compound & symmetry & case & functional & remark & surface energy γ [J m-2] \\
\hline
BaCo2Si2 (100) surface & I4/mmm & 7.8 Å thick film & MACE-MPA-0 (machine-learned potential) & - & 1.22 \\
NTiZr3 (11-1) surface & C2/m & terminated by Zr over Zr2Ti & r²SCAN & - & 1.61 \\
In2Sn5 (100) surface & Immm & 8.5 Å thick film & HSE & doubtful: it includes the strain energy of another functional's geometry & 0.32 \\
Nd2Ru5B4 & Fmmm & (010) surface & r²SCAN & - & 1.78 \\
Cl8O3P2Sn (100) surface & P-1 & terminated by Cl over Cl and Cl & r²SCAN+rVV10 & - & 0.10 \\
CuIr2Si3Sr2 (010) surface & Amm2 & 6.3 Å thick film & PET-OMat-S (machine-learned potential) & - & 1.16 \\
Sc7Ni2Te2 & Imm2 & (031) surface & r²SCAN & - & 1.04 \\
Cu2MnN2Sr (103) surface & P4/nmm & - & r²SCAN & - & 1.04 \\
Ga5W2 (110) surface & P4/mbm & terminated by WGa2 over 2 Ga & r²SCAN & - & 1.50 \\
Hf6VAs2 & P-62m & (10-10) surface, 12.7 Å film & r²SCAN & - & 1.52 \\
Ti3NbN4 & P63/mmc & (10-12) surface & r²SCAN & - & 2.03 \\
B20 manganese monosilicide (110) surface & P2_13 & - & r²SCAN & - & 1.83 \\
O3P4S6 (100) surface & P2_1/m & - & r²SCAN+D4 & - & 0.12 \\
PdScY (100) surface & Pnma & terminated by Y over Sc & r²SCAN & - & 1.35 \\
Au2InMg4 (10-11) surface & R-3m & 11.9 Å thick film & r²SCAN & - & 0.83 \\
Br2Cl4Cs2V (101) surface & I4/mmm & 11.9 Å thick film & GGA-PBEsol & - & 0.07 \\